First-principles data

Crystal  Symmetry  Method  Result
HfCuGeAs  P4/nmm  r²SCAN  Ge 4p PDOS per atom integrated over occupied states 2.8; normalized first moment of the occupied Ge 4p projected density of states about E$_F$ -4.06 eV; As 4s PDOS per atom integrated over occupied states 1.5; normalized first moment of the occupied As 4s projected density of states about E$_F$ -12.46 eV; As 4p PDOS per atom integrated over occupied states 4.0; normalized first moment of the occupied As 4p projected density of states about E$_F$ -4.53 eV
ScFe$_6$P$_4$  P$\bar{6}$m2  r²SCAN  Sc 3d PDOS per atom integrated over occupied states 2.0; normalized first moment of the occupied Sc 3d projected density of states about E$_F$ -2.98 eV; Fe 3d PDOS per atom integrated over occupied states 6.9; normalized first moment of the occupied Fe 3d projected density of states about E$_F$ -2.46 eV; P 3p PDOS per atom integrated over occupied states 3.8; normalized first moment of the occupied P 3p projected density of states about E$_F$ -5.18 eV
PtRhTe$_4$  P2/m  r2SCAN+rVV10  Te 5p PDOS per atom integrated over occupied states 4.1; normalized first moment of the occupied Te 5p projected density of states about E$_F$ -3.40 eV
Sr$_7$Mn$_4$O$_{13}$  P2$_1$/c  r2SCAN+U  Mn 3d PDOS per atom integrated over occupied states 5.0; DOS-weighted average of E − E$_{VBM}$ over occupied Mn 3d states -3.34 eV; O 2p PDOS per atom integrated over occupied states 5.2; DOS-weighted average of E − E$_{VBM}$ over occupied O 2p states -2.31 eV
La$_5$ScZn$_6$  Immm  r²SCAN  La 5d PDOS per atom integrated over occupied states 2.7; normalized first moment of the occupied La 5d projected density of states about E$_F$ -1.58 eV; La 4f PDOS per atom integrated over occupied states 0.2; normalized first moment of the occupied La 4f projected density of states about E$_F$ -0.92 eV; Sc 3d PDOS per atom integrated over occupied states 1.9; normalized first moment of the occupied Sc 3d projected density of states about E$_F$ -1.31 eV
ScZr5Al6  Immm  r²SCAN  Sc 3d PDOS per atom integrated over occupied states 1.9; normalized first moment of the occupied Sc 3d projected density of states about E$_F$ -1.66 eV; Zr 4d PDOS per atom integrated over occupied states 3.2; normalized first moment of the occupied Zr 4d projected density of states about E$_F$ -1.74 eV; Al 3p PDOS per atom integrated over occupied states 2.3; normalized first moment of the occupied Al 3p projected density of states about E$_F$ -2.63 eV
La$_2$AgAu$_4$Al$_3$  P$\bar{4}$m2  r²SCAN  La 5d PDOS per atom integrated over occupied states 2.1; normalized first moment of the occupied La 5d projected density of states about E$_F$ -2.38 eV; La 4f PDOS per atom integrated over occupied states 0.2; normalized first moment of the occupied La 4f projected density of states about E$_F$ -1.88 eV; Ag 4d PDOS per atom integrated over occupied states 9.8; normalized first moment of the occupied Ag 4d projected density of states about E$_F$ -4.92 eV
ordered Cs$_{0.5}$K$_{1.5}$InCl$_3$  C2/m  r2SCAN+rVV10  Cs 5p PDOS per atom integrated over occupied states 6.0; DOS-weighted average of E − E$_{VBM}$ over occupied Cs 5p states -7.09 eV; K 3p PDOS per atom integrated over occupied states 6.0; DOS-weighted average of E − E$_{VBM}$ over occupied K 3p states -12.27 eV; In 5s PDOS per atom integrated over occupied states 1.9; DOS-weighted average of E − E$_{VBM}$ over occupied In 5s states -1.93 eV
V12GaAl3  Pmmm  r²SCAN  V 3d PDOS per atom integrated over occupied states 4.0; normalized first moment of the occupied V 3d projected density of states about E$_F$ -1.45 eV; Ga 4s PDOS per atom integrated over occupied states 1.2; normalized first moment of the occupied Ga 4s projected density of states about E$_F$ -7.26 eV; Ga 4p PDOS per atom integrated over occupied states 2.8; normalized first moment of the occupied Ga 4p projected density of states about E$_F$ -2.81 eV
LaPdGaN  P4/nmm  r²SCAN  La 5d PDOS per atom integrated over occupied states 1.6; normalized first moment of the occupied La 5d projected density of states about E$_F$ -3.02 eV; La 4f PDOS per atom integrated over occupied states 0.2; normalized first moment of the occupied La 4f projected density of states about E$_F$ -2.43 eV; Pd 4d PDOS per atom integrated over occupied states 9.2; normalized first moment of the occupied Pd 4d projected density of states about E$_F$ -3.32 eV
C$_6$H$_{16}$Cl$_4$MnN$_2$  P2$_1$/m  r2SCAN+rVV10  N 2p PDOS per atom integrated over occupied states 2.8; DOS-weighted average of E − E$_{VBM}$ over occupied N 2p states -7.61 eV; H 1s PDOS per atom integrated over occupied states 0.6; DOS-weighted average of E − E$_{VBM}$ over occupied H 1s states -5.95 eV; Mn 3d PDOS per atom integrated over occupied states 5.3; DOS-weighted average of E − E$_{VBM}$ over occupied Mn 3d states -1.56 eV
Sc$_2$Pt$_4$ZnSi$_3$  P$\bar{4}$m2  r²SCAN  Sc 3d PDOS per atom integrated over occupied states 1.8; normalized first moment of the occupied Sc 3d projected density of states about E$_F$ -2.28 eV; Pt 5d PDOS per atom integrated over occupied states 9.0; normalized first moment of the occupied Pt 5d projected density of states about E$_F$ -4.59 eV; Zn 3d PDOS per atom integrated over occupied states 9.9; normalized first moment of the occupied Zn 3d projected density of states about E$_F$ -7.57 eV